## IrPt<sub>3</sub>Si<sub>4</sub> in Pm, no. 6
r2SCAN meta-GGA results
permittivity at 633 nm (ε1): 13
permittivity at 633 nm (ε2): 12

## Zr<sub>2</sub>FeZn<sub>3</sub> in R-3m, no. 166
r2SCAN meta-GGA results
permittivity at 633 nm (ε1): -4.9
permittivity at 633 nm (ε2): 20